First-principles data

compound & space group & system & functional & γel [mJ/(mol K²)] \\
\hline
tetragonal Fe4IrAl5(110) & P4/mmm & 4.1 Å thick film & PBEsol+DMFT & 191.1 \\
tetragonal TaVCu6Zn4 & I4/mmm & at p = 5 GPa & PBEsol+DMFT & 15.20 \\
HfRhPt & Imm2 & on the lattice of TaRhPt & PBEsol+DMFT & 4.662 \\
orthorhombic Co2S & Cmcm & - & PBEsol+DMFT & 7.953 \\
orthorhombic TaMoSi(100) & Pnma & 3.4 Å thick film & PBEsol+DMFT & 5.031 \\
cubic MoCo4Pt & F-43m & +2% equibiaxial strain in (001) & PBEsol+DMFT & 53.988 \\
rhombohedral Hf2Nb2WC5 & R3m & -0.8% equibiaxial strain in (0001) & PBEsol+DMFT & 6.47 \\
tetragonal V4Fe5Al & P4/mmm & - & PBEsol+DMFT & 91.69 \\
CrIr3 & Pm-3m & +3% uniaxial strain along [111], other dimensions held & PBEsol+DMFT & 20.296 \\
tetragonal TiCuAl2 & P4/mmm & in the ScCuAl2 lattice & PBEsol+DMFT & 6.052 \\
tetragonal TaNbCo4Al2 & P4/mmm & - & PBEsol+DMFT & 45.376 \\
TaAuCoCd & I-4m2 & - & PBEsol+DMFT & 62.28 \\